Computed values

Calculations on ordered Ga₀.₅Al₀.₅N [P4/mmm] with GGA-PBEsol yield a Voigt–Reuss–Hill shear modulus of 183.2 GPa, a Young's modulus (Voigt–Reuss–Hill average) of 441.4 GPa, an elastic constant C11 of 544.0 GPa, an elastic constant C12 of 29.60 GPa and an elastic constant C13 of 173.7 GPa.
With GGA-PBE, we obtain for KPt₄B₄ [I4/m] a ΔE_f of -0.2 eV atom⁻¹.
Calculations on the ordered Hf₀.₅Zr₀.₅Se₂ (11-20) surface [R-3m] (t_film = 7.4 Å) with rev-vdW-DF2 (remark: doubtful) yield a density of states N(E) averaged over approximately E_F ± 0.2 eV of 0.255 states/eV per atom.
With r2SCAN+rVV10, we obtain for BaCuSi₂P₃ [P2₁/m] a ΔE_f of -0.6 eV atom⁻¹.
With r²SCAN, we obtain for CaMg₃Ge₄P₈ [P-4] a ΔE_f of -0.4 eV atom⁻¹.
Calculations on GaB2N2P [I-4m2] with MACE-MPA-0 (machine-learned potential) yield a lowest Γ-point phonon frequency excluding acoustic modes (imaginary reported as negative) of 170.8 cm-1.
Calculations on antifluorite Mg₂Ge with r²SCAN yield an atomic volume of 21 Å³/atom.
Calculations on TiSiS₄ [C2/m] with r2SCAN+rVV10 yield a static relative permittivity of 16.